First-principles data

r2SCAN+rVV10 gives non-crystalline Hf21.1Al12.3Ta1.8O64.9 (remark: a learned potential made the glass) a density of 7.764 g/cm³, a Young's modulus of 155.468 GPa, a mean coordination of the cations of 5.781, a mean bond length of 2.019 Å and a formation energy of -3.530 eV/atom.
r2SCAN+U predicts that B2CoCrO6 (C2/c) has a bulk modulus of 219 GPa.
r2SCAN predicts that AsPd3Sr (P4/nmm) has a shear modulus of 36.3 GPa, a Young's modulus of 97.0 GPa, a Poisson ratio of 0.34, a density of 8.17 g/cm³, a hydrostatic bulk modulus of 95.8 GPa and a universal anisotropy index of 0.51.
r2SCAN predicts that FeTe2Zr6 (P-62m) has a site moments (Fe) of 1.81 μB.
PBEsol gives a neutral Pd-on-Ge antisite in SrPdMnGe2 (I-4m2) (25-atom cell) a density of states within about 0.4 eV of the Fermi level of 0.550 states/eV per atom, a spin polarisation near the Fermi level of 8.37 %, a net spin moment of the cell of 15.33 μB and a largest spin moment on one atom of 3.474 μB.
r2SCAN gives tantalum dioxide (Pbca) a vibrational free energy (50 K) of 67 meV/atom, a vibrational free energy (100 K) of 66 meV/atom, a vibrational free energy (200 K) of 57 meV/atom, a vibrational free energy (298 K) of 41 meV/atom, a vibrational free energy (600 K) of -45 meV/atom and a vibrational free energy (1000 K) of -213 meV/atom.
AM05 gives manganese bismuth telluride (R-3m) a formation energy of -0.14 eV per atom.
r2SCAN gives BaLa2O5Sc (Immm) a reflectance (450 nm) of 11 %, a reflectance (550 nm) of 11 %, a reflectance (633 nm) of 17 % and a reflectance (650 nm) of 18 %.
r2SCAN predicts that Co5Fe3 (P4/mmm) has a formation energy of -0.15 eV per atom.
r2SCAN+U + SOC predicts that electron carriers in BaNiO2 (Cmcm) has a highest power factor over relaxation time (300 K) of 30 ×10¹⁰ W/(m K² s), a highest power factor over relaxation time (600 K) of 48 ×10¹⁰ W/(m K² s) and a highest power factor over relaxation time (900 K) of 54 ×10¹⁰ W/(m K² s).
HSE06 gives Cl6NaTl3V (R-3m) a sizes of the largest moments within atomic spheres (V) of 2.50 μB.
r2SCAN+rVV10 gives C13H19ClO3 (P-1) an electrons per atom (filled shells, C 2p) of 2.8, a band centre from the valence band top (filled shells, C 2p) of -4.65 eV, an electrons per atom (filled shells, H 1s) of 0.7, a band centre from the valence band top (filled shells, H 1s) of -4.86 eV, an electrons per atom (filled shells, O 2p) of 4.6 and a band centre from the valence band top (filled shells, O 2p) of -3.41 eV.
r2SCAN gives lanthanum pentaphosphide (P2_1/m) a rms displacement along one axis at 298 K (La) of 0.102 Å and a rms displacement along one axis at 298 K (P) of 0.103 Å.
r2SCAN predicts that K2Na2O13Sm4Ta2 (C2/c) has an electron density of states mass of 0.67 m_e, an effective density of conduction states at 300 K of 1.4e+19 per cm³, a distance to the next conduction band of 0.31 eV, a hole mass of 3.6 m_e, a hole density of states mass of 5.4 m_e and an effective density of valence states at 300 K of 3.1e+20 per cm³.
r2SCAN+rVV10 predicts that thallium indium disulfide (C2/c) has an electrons per atom (filled shells, Tl 6s) of 1.9, a band centre from the valence band top (filled shells, Tl 6s) of -4.21 eV, an electrons per atom (filled shells, Tl 6p) of 0.8, an electrons per atom (filled shells, In 5s) of 0.9, a band centre from the valence band top (filled shells, In 5s) of -6.40 eV and an electrons per atom (filled shells, In 5p) of 1.5.
r2SCAN gives Sc3InAl2 (P4/mmm) a log moment slope with log volume of 0.97 and a hydrostatic bulk modulus of 77.9 GPa.